Calculated properties

PBEsol gives CrMoN$_{2}$ (space group #164) a volume of the conventional unit cell (Z = 1) of 35.42 Å³.